{"compound": "PtNiCu6", "space_group": "#12", "method": "MACE-MPA-0 (machine-learned potential)", "lowest q = 0 optical phonon frequency ν_opt (minus sign if imaginary) [1/cm]": 87.22}
{"compound": "MgPbS2", "space_group": "#12", "method": "PET-OMAD-S (machine-learned potential)", "lowest q = 0 optical phonon frequency ν_opt (minus sign if imaginary) [1/cm]": 37.23}
{"compound": "YZrIn", "space_group": "#194", "method": "PET-OMat-S (machine-learned potential)", "lowest q = 0 optical phonon frequency ν_opt (minus sign if imaginary) [1/cm]": -80.88}
{"compound": "Mn2B2Si", "space_group": "#65", "system": "(001) biaxial strain, ε = -1.6%", "method": "PET-OMat-S (machine-learned potential)", "remark": "doubtful: it relaxed to a cell whose proportions differ from the given one's by over 8%", "lowest q = 0 optical phonon frequency ν_opt (minus sign if imaginary) [1/cm]": 200.4}